DFT results

r2SCAN shifted to the HSE06 gap gives HgPbCs$_{2}$O$_{4}$ in C2, monoclinic a refractive index in the long-wavelength limit of 2.01, a high-frequency relative permittivity of 4.03, a 589 nm refractive index of 2.12, a zero-frequency electronic birefringence Δn(0) of 0.213, an optical anisotropy Δn (589 nm) of 0.228 and an Abbe number V$_{d}$ of 9.1. r2SCAN+U shifted to the HSE06 gap gives Ti$_{2}$SnP$_{3}$O$_{12}$ in R-3c, rhombohedral a refractive index in the long-wavelength limit of 3.12, a high-frequency relative permittivity of 9.74, a 589 nm refractive index of 1.89, a zero-frequency electronic birefringence Δn(0) of 2.781, an optical anisotropy Δn (589 nm) of 0.223 and an energy at which direct absorption first reaches 1 per micrometre of 0.41 eV. r2SCAN shifted to the HSE06 gap predicts that ScIn(BO3)2 in R-3 has a refractive index in the long-wavelength limit of 1.82, a high-frequency relative permittivity of 3.31, a 589 nm refractive index of 1.84, a zero-frequency electronic birefringence Δn(0) of 0.070, an optical anisotropy Δn (589 nm) of 0.073 and an Abbe number V$_{d}$ of 51. r2SCAN+U shifted to the HSE06 gap gives Ce$_{2}$Br$_{5}$Cl in Pm, monoclinic a refractive index in the long-wavelength limit of 1.89, a high-frequency relative permittivity of 3.58, a 589 nm refractive index of 1.93, a zero-frequency electronic birefringence Δn(0) of 0.059, an optical anisotropy Δn (589 nm) of 0.063 and an Abbe number V$_{d}$ of 39. r2SCAN+rVV10 shifted to the HSE06 gap gives C$_{8}$H$_{14}$O$_{6}$ in P2$_{1}$, monoclinic a refractive index in the long-wavelength limit of 1.58, a high-frequency relative permittivity of 2.50, a 589 nm refractive index of 1.59, a zero-frequency electronic birefringence Δn(0) of 0.008, an optical anisotropy Δn (589 nm) of 0.009 and an Abbe number V$_{d}$ of 79. r2SCAN+rVV10 shifted to the HSE06 gap predicts that TlCsI4 in #14 has a refractive index in the long-wavelength limit of 2.18, a high-frequency relative permittivity of 4.75, a 589 nm refractive index of 2.56, a zero-frequency electronic birefringence Δn(0) of 0.066, an optical anisotropy Δn (589 nm) of 0.248 and an energy at which direct absorption first reaches 1 per micrometre of 2.14 eV. r2SCAN shifted to the HSE06 gap predicts that MoMgCa$_{2}$O$_{6}$ in C2/m, monoclinic has a refractive index in the long-wavelength limit of 2.17, a high-frequency relative permittivity of 4.72, a 589 nm refractive index of 2.27, a zero-frequency electronic birefringence Δn(0) of 0.028, an optical anisotropy Δn (589 nm) of 0.033 and an Abbe number V$_{d}$ of 16. r2SCAN shifted to the HSE06 gap gives Cs3RbZn2Sn2 in Pm a refractive index in the long-wavelength limit of 3.04, a high-frequency relative permittivity of 9.24, a 589 nm refractive index of 3.69, a zero-frequency electronic birefringence Δn(0) of 0.665, an optical anisotropy Δn (589 nm) of 1.269 and an energy at which direct absorption first reaches 1 per micrometre of 1.00 eV. r2SCAN+rVV10 shifted to the HSE06 gap gives C$_{16}$H$_{18}$OS in P-1, triclinic a refractive index in the long-wavelength limit of 1.75, a high-frequency relative permittivity of 3.06, a 589 nm refractive index of 1.78, a zero-frequency electronic birefringence Δn(0) of 0.168, an optical anisotropy Δn (589 nm) of 0.185 and an Abbe number V$_{d}$ of 30. As measured, ZrTiO4 (Pbcn) has a refractive index of 2.2 (film, at 500 nm). r2SCAN shifted to the HSE06 gap predicts that ZrTiO4 in P1 has a refractive index in the long-wavelength limit of 2.24, a high-frequency relative permittivity of 5.00, a 589 nm refractive index of 2.30, a zero-frequency electronic birefringence Δn(0) of 0.121, an optical anisotropy Δn (589 nm) of 0.134 and an Abbe number V$_{d}$ of 27. r2SCAN shifted to the HSE06 gap predicts that IrSrSiO$_{6}$ in P312, trigonal has a refractive index in the long-wavelength limit of 2.32, a high-frequency relative permittivity of 5.39, a 589 nm refractive index of 2.95, a zero-frequency electronic birefringence Δn(0) of 0.420, an optical anisotropy Δn (589 nm) of 1.503 and an energy at which direct absorption first reaches 1 per micrometre of 1.71 eV. r2SCAN+rVV10 shifted to the HSE06 gap gives YAlSe3 in Pm a refractive index in the long-wavelength limit of 2.39, a high-frequency relative permittivity of 5.72, a 589 nm refractive index of 2.57, a zero-frequency electronic birefringence Δn(0) of 0.172, an optical anisotropy Δn (589 nm) of 0.287 and an energy at which direct absorption first reaches 1 per micrometre of 2.49 eV.